{"formula": "intermetallic YSc2In9", "sg": "P4/mmm", "xc": "DFT (r2SCAN)", "remark": "metallic, and in good metals electrons carry most of the heat", "ratio of bulk modulus to shear modulus": 2.43, "vl [km s⁻¹]": 3.68, "vt [km s⁻¹]": 1.89, "average speed of sound [km s⁻¹]": 2.12, "ΘD [K]": 221, "glass limit of κ_lat [W m-1 K-1]": 0.51}
{"formula": "intermetallic Ni2AgSn4", "sg": "R-3m", "xc": "DFT (r2SCAN)", "remark": "metallic, and in good metals electrons carry most of the heat", "ratio of bulk modulus to shear modulus": 2.14, "vl [km s⁻¹]": 4.19, "vt [km s⁻¹]": 2.25, "average speed of sound [km s⁻¹]": 2.51, "ΘD [K]": 276, "glass limit of κ_lat [W m-1 K-1]": 0.66}
{"formula": "intermetallic Sr5Cu2Zn", "sg": "I4/mcm", "xc": "DFT (r2SCAN)", "remark": "metallic, and in good metals electrons carry most of the heat", "ratio of bulk modulus to shear modulus": 2.01, "vl [km s⁻¹]": 3.15, "vt [km s⁻¹]": 1.72, "average speed of sound [km s⁻¹]": 1.92, "ΘD [K]": 177, "glass limit of κ_lat [W m-1 K-1]": 0.35}
{"formula": "GaO", "sg": "Immm", "xc": "DFT (r2SCAN)", "ratio of bulk modulus to shear modulus": 2.02, "vl [km s⁻¹]": 5.92, "vt [km s⁻¹]": 3.23, "average speed of sound [km s⁻¹]": 3.60, "ΘD [K]": 452, "glass limit of κ_lat [W m-1 K-1]": 1.2}
{"formula": "hafnium titanium nickel arsenide (HfTi2Ni4As4)", "sg": "Pm", "xc": "DFT (r2SCAN)", "remark": "metallic, and in good metals electrons carry most of the heat", "ratio of bulk modulus to shear modulus": 2.15, "vl [km s⁻¹]": 5.50, "vt [km s⁻¹]": 2.95, "average speed of sound [km s⁻¹]": 3.29, "ΘD [K]": 397, "glass limit of κ_lat [W m-1 K-1]": 1.0}
{"formula": "cubic silver niobate", "xc": "DFT (r2SCAN)", "ratio of bulk modulus to shear modulus": 2.30, "vl [km s⁻¹]": 7.11, "vt [km s⁻¹]": 3.73, "average speed of sound [km s⁻¹]": 4.17, "ΘD [K]": 536, "glass limit of κ_lat [W m-1 K-1]": 1.5}
{"formula": "intermetallic TaRhAu2", "sg": "Pmma", "xc": "DFT (r2SCAN)", "remark": "metallic, and in good metals electrons carry most of the heat", "ratio of bulk modulus to shear modulus": 4.06, "vl [km s⁻¹]": 3.79, "vt [km s⁻¹]": 1.63, "average speed of sound [km s⁻¹]": 1.84, "ΘD [K]": 215, "glass limit of κ_lat [W m-1 K-1]": 0.60}
{"formula": "VFeIrPt", "sg": "Pmmm", "xc": "DFT (r2SCAN)", "remark": "metallic, and in good metals electrons carry most of the heat", "ratio of bulk modulus to shear modulus": 1.74, "vl [km s⁻¹]": 5.31, "vt [km s⁻¹]": 3.03, "average speed of sound [km s⁻¹]": 3.37, "ΘD [K]": 418, "glass limit of κ_lat [W m-1 K-1]": 1.1}
{"formula": "PdH2S4O14", "sg": "P21/c", "xc": "r²SCAN+rVV10", "ratio of bulk modulus to shear modulus": 1.80, "vl [km s⁻¹]": 3.80, "vt [km s⁻¹]": 2.15, "average speed of sound [km s⁻¹]": 2.39, "ΘD [K]": 310, "glass limit of κ_lat [W m-1 K-1]": 0.86}
{"formula": "Mg3Ir3Si8", "sg": "F-43m", "xc": "DFT (r2SCAN)", "remark": "metallic, and in good metals electrons carry most of the heat", "ratio of bulk modulus to shear modulus": 2.28, "vl [km s⁻¹]": 5.86, "vt [km s⁻¹]": 3.08, "average speed of sound [km s⁻¹]": 3.45, "ΘD [K]": 406, "glass limit of κ_lat [W m-1 K-1]": 1.0}
{"formula": "intermetallic Zr2Fe2Zn", "sg": "Immm", "xc": "DFT (r2SCAN)", "remark": "metallic, and in good metals electrons carry most of the heat", "ratio of bulk modulus to shear modulus": 2.51, "vl [km s⁻¹]": 4.98, "vt [km s⁻¹]": 2.54, "average speed of sound [km s⁻¹]": 2.85, "ΘD [K]": 333, "glass limit of κ_lat [W m-1 K-1]": 0.86}
{"formula": "aluminum rhodium fluoride (AlRhF6)", "sg": "R-3", "xc": "DFT (r2SCAN)", "ratio of bulk modulus to shear modulus": 1.09, "vl [km s⁻¹]": 5.19, "vt [km s⁻¹]": 3.34, "average speed of sound [km s⁻¹]": 3.67, "ΘD [K]": 489, "glass limit of κ_lat [W m-1 K-1]": 1.3}
{"formula": "intermetallic SrCaPd4Sn2", "sg": "P-6m2", "xc": "DFT (r2SCAN)", "remark": "metallic, and in good metals electrons carry most of the heat", "ratio of bulk modulus to shear modulus": 1.71, "vl [km s⁻¹]": 3.50, "vt [km s⁻¹]": 2.00, "average speed of sound [km s⁻¹]": 2.23, "ΘD [K]": 236, "glass limit of κ_lat [W m-1 K-1]": 0.53}
{"formula": "yttrium manganese ruthenium phosphide (YMnRuP2)", "sg": "I-4m2", "xc": "DFT (r2SCAN)", "remark": "metallic, and in good metals electrons carry most of the heat", "ratio of bulk modulus to shear modulus": 1.77, "vl [km s⁻¹]": 6.09, "vt [km s⁻¹]": 3.46, "average speed of sound [km s⁻¹]": 3.84, "ΘD [K]": 460, "glass limit of κ_lat [W m-1 K-1]": 1.2}
{"formula": "hafnium chromium phosphide (HfCr5P3)", "sg": "P21/m", "xc": "DFT (r2SCAN)", "remark": "metallic, and in good metals electrons carry most of the heat", "ratio of bulk modulus to shear modulus": 1.35, "vl [km s⁻¹]": 5.70, "vt [km s⁻¹]": 3.48, "average speed of sound [km s⁻¹]": 3.85, "ΘD [K]": 483, "glass limit of κ_lat [W m-1 K-1]": 1.3}
{"formula": "SrNb2O3(PO4)2", "sg": "R-3m", "xc": "DFT (r2SCAN)", "ratio of bulk modulus to shear modulus": 1.66, "vl [km s⁻¹]": 6.63, "vt [km s⁻¹]": 3.83, "average speed of sound [km s⁻¹]": 4.25, "ΘD [K]": 526, "glass limit of κ_lat [W m-1 K-1]": 1.4}